GGA-PBEsol predicts that LaCoIn5 [P4/mmm] has a unit cell volume (7 atoms) of 159.1 Å³.
r2SCAN+U predicts that Mn16O31Se [Fmm2, #42] has a unit cell volume of 1853 Å³ and a number of atoms in the cell of 192.
GGA-PBEsol gives Co3Cu4 [R-3m] a unit cell volume (hexagonal axes) of 229.5 Å³, a number of atoms in the cell of 21 and a volume per atom of 10.93 Å³.
r2SCAN meta-GGA predicts that Ir3TiO8 [R-3, #148] has a unit cell volume (hexagonal axes) of 347.8 Å³, a number of formula units Z of 3 and a volume per atom of 9.660 Å³.
GGA-PBEsol gives C40 TaGe2 a unit cell volume of 142.3 Å³ and a number of formula units Z of 3.
TM predicts that AlSr3O [Pm-3m, #221] has a unit cell volume (Z = 1) of 136.4 Å³ and a volume per atom of 27.27 Å³.
HSE12+SOC predicts that ZnRhLa2C [P4/mmm, #123] has a unit cell volume of 110.9 Å³ and a number of atoms in the cell of 5.
DFT-LDA gives Pd6MnSc [P4/mmm, #123] a unit cell volume of 114.7 Å³, a number of atoms in the cell of 8 and a volume per atom of 14.34 Å³.